Simulation summary

crystal, space group, system, method, remark, electronic specific-heat coefficient γ [mJ/(mol K²)], expt.
NaVTe3, C2221, -, PBEsol+DMFT, -, 3.585, -
Co3PtPd2, C2/m, -, PBEsol+DMFT, -, 171.12, -
Cr2NiIr5, "I4/mmm, tetragonal", -, PBEsol+DMFT, -, 51.344, -
Ta2AgPdAl2, C2/m, on the lattice of Ta2CuPdAl2, PBEsol+DMFT, -, 8.814, -
Co4FeVS8, R3m, -, PBEsol+DMFT, -, 45.63, -
TiVIr6, "P-6m2, hexagonal", at 5 gigapascals, PBEsol+DMFT, -, 10.712, -
Co9ZnGa2, P4/mmm, at 8 GPa, PBEsol+DMFT, -, 128.9, -
MoIrGe, "F-43m, cubic", using the TiIrGe cell parameters, PBEsol+DMFT, -, 7.806, -
orthorhombic Ti3Sn, -, -, PBEsol+DMFT, -, 10.584, -
TaCo, Pm-3m, -2% biaxial strain in the (001) plane, PBEsol+DMFT, not the ground state, 12.338, -
Ni2AgSn4, "R-3m, rhombohedral", -, PBEsol+DMFT, -, 6.769, -
Hf2W3VC6, "P3m1, trigonal", -, PBEsol+DMFT, -, 11.10, -
A15 Nb3Sn, Pm-3n, -, PBEsol+DMFT, -, 22.608, Sommerfeld coefficient = 54.8 mJ/(mol K²) (A15)
Ti2CrCoPt2Al2, "Pmmm, orthorhombic", -, PBEsol+DMFT, -, 15.424, -
beta-Nb2C, -, -, PBEsol+DMFT, -, 2.661, Nb2C (orthorhombic): Sommerfeld coefficient = 0.84 mJ/(mol K²) (low-temperature specific heat)
Mn, P63/mmc, "(0001) surface, 5.9 Å film", PBEsol+DMFT, -, 12.45, -